Simulation summary

Crystal & Symmetry & System & Functional & Result \\
\hline
BaAgAuSe$_{2}$ & Cmme, orthorhombic & - & r2SCAN+rVV10 shifted to the HSE06 gap & calculated offset of the absorption onset above the band gap 0.59 eV; direct-transition absorption onset at α = 10 × 10⁴ cm⁻¹ 2.66 eV; direct optical absorption coefficient α at λ = 589 nm 4.2 per μm; η$_{max}$ of an ideal 0.5 μm thick solar cell (direct transitions only) 21.7 % \\
MgYAu$_{2}$Ga$_{2}$ & P$\bar{3}$m1, trigonal & - & PBEsol & electronic DOS in a window of about ±0.2 eV centered on the Fermi energy 0.458 states/eV per atom; Voigt–Reuss–Hill shear modulus 36.90 GPa; E$_{VRH}$ 97.74 GPa; elastic constant C$_{11}$ 186.0 GPa; elastic constant C$_{12}$ 88.83 GPa; elastic constant C$_{13}$ 65.19 GPa \\
CsNbF$_{6}$ & R$\bar{3}$m, rhombohedral & - & r2SCAN & static relative permittivity 6.0 \\
BaSr2TiSn2O9 & P3m1 & - & MACE-MPA-0 (machine-learned potential) & formation energy per atom -2.64 eV per atom \\
Sc6Cu23 & Fm-3m & - & r2SCAN & D$_{calc}$ 7.17 g/cm³; energy above the lowest-energy combination of other phases 27 meV/atom; cohesive energy 4.10 eV per atom; density of states at the Fermi level 0.61 per eV per atom \\
BaMgAg$_{2}$V$_{2}$O$_{8}$ & P$\bar{3}$, trigonal & uniaxially strained by +2.25% along [1$\bar{1}$00] & HSE12s & average volume per atom 13.6 Å3/atom \\
AgScS$_{2}$ & P$\bar{3}$m1, trigonal & conduction-band electrons & HSE06 with spin–orbit coupling & thermopower S with 1e+18 carriers/cm³ at 900 K -698 uV/K; thermopower S with 1e+19 carriers/cm³ at 900 K -500 uV/K; thermopower S with 1e+20 carriers/cm³ at 900 K -306 uV/K; thermopower S with 1e+21 carriers/cm³ at 900 K -139 uV/K \\
Mg4Au3Bi & R-3m & - & r2SCAN & lightness in the CIE L*a*b* color space 89; colour parameter a* 1; yellowness (b*) 3; chroma (C*$_{ab}$) 3 \\